DFT results

When Ti₄PbSiN₂ [P6̄m2] is calculated with BEEF-vdW, the cell volume (8 atoms) is 111.7 Å³.

When K₂FeAlB₂P₄O₁₆(OH)₂ [P1] is calculated with r2SCAN+U, the volume of the conventional unit cell is 334.8 Å³ and the number of atoms in the cell is 30.